Computed values

At the r2SCAN+rVV10 level, P63/mmc MoS2(0001) on C2/c Nb2O5(100) shows a work of separation W_sep of 0.39 J/m², a shortest distance across the interface of 2.98 Å and an interface dipole Δ of -0.30 eV.